1. Sr<sub>2</sub>PdH<sub>4</sub> (space group Pnma, #62): DFT-r2SCAN B<sub>0</sub> 49 GPa
2. Sc<sub>4</sub>Ni<sub>2</sub>Rh (space group R-3m, #166): DFT-r2SCAN B<sub>0</sub> 97 GPa
3. CaMg14CrO16 (space group Pmmm): r2SCAN+U B<sub>0</sub> 161 GPa
4. La2MnNiSi4 (space group Amm2): DFT-r2SCAN B<sub>0</sub> 100 GPa
5. V<sub>3</sub>WMn<sub>4</sub> (space group Pmmm, #47): DFT-r2SCAN B<sub>0</sub> 104 GPa
6. PuNi3-type NdIr<sub>3</sub>: DFT-r2SCAN B<sub>0</sub> 211 GPa
7. PdSe (palladium(II) selenide) (space group R3m, #160): DFT-r2SCAN B<sub>0</sub> 102 GPa
8. VFeCoGe (space group F-43m, #216): DFT-r2SCAN B<sub>0</sub> 216 GPa